Simulation summary

Calculations on MgTi₂N₂Cl₄ [C2/m, No. 12] with r2SCAN+rVV10 yield a conventional cell volume (18 atoms) of 365.8 Å³ and a volume per atom of 20.32 Å³.
With PET-OMAD-S (machine-learned potential), we obtain for SrCuSn [P63/mmc] a conventional cell volume of 157.8 Å³ and a number of formula units Z of 2.
Calculations on TiRhZn [P-3m1] with r²SCAN yield a conventional cell volume (6 atoms) of 85.14 Å³.
With HSE, we obtain for RhPt₃ [Fmmm, No. 69] a conventional cell volume of 235.5 Å³ and a number of formula units Z of 4.
With HSE, we obtain for In₄AlAsSb₄ [Imm2, No. 44] a conventional cell volume of 649.9 Å³, a number of formula units Z of 2 and a volume per atom of 32.50 Å³.
Calculations on UTc2Sn [Fm-3m] with GGA-PBE yield a conventional cell volume (16 atoms) of 294.2 Å³.
Calculations on lithium thiophosphate [Cmc2₁, No. 36] with r2SCAN+rVV10 yield a conventional cell volume (32 atoms) of 626.6 Å³.
Calculations on ordered Ga₀.₇₅Al₀.₂₅N [Pm, No. 6] with GFN1-xTB (tight binding) yield a conventional cell volume (8 atoms) of 102.4 Å³.
Calculations on NbW₂CoAl₂ [Pmma, No. 51] with MS-B86bl yield a conventional cell volume of 176.5 Å³ and a number of atoms in the cell of 12.
Calculations on Sc2Ir2In [P4/mbm] with r²SCAN yield a conventional cell volume (10 atoms) of 183.5 Å³.
With r²SCAN, we obtain for Ba₃Lu₂O₆ [I4/mmm, No. 139] a conventional cell volume of 395.7 Å³ and a number of formula units Z of 2.
Calculations on AgAuZnGeTe4 [I-4] with r2SCAN0 yield a conventional cell volume of 477.9 Å³ and a number of atoms in the cell of 16.
With HSE, we obtain for PtTiCuAl [P4₂/mmc, No. 131] (remark: doubtful) a conventional cell volume of 113.7 Å³ and a number of formula units Z of 2.
Calculations on Zr₆AlSn [Pm3̄, No. 200] with GGA-PBEsol yield a conventional cell volume of 168.9 Å³, a number of atoms in the cell of 8 and a volume per atom of 21.11 Å³.
Calculations on Ca3Zn9In2Ga [Fmm2] with r²SCAN yield a conventional cell volume of 1205 Å³, a number of formula units Z of 4 and a volume per atom of 20.08 Å³.
With RPBE, we obtain for bütschliite K₂Ca(CO₃)₂ a conventional cell volume (hexagonal axes) of 515.1 Å³, a number of formula units Z of 3 and a volume per atom of 15.61 Å³.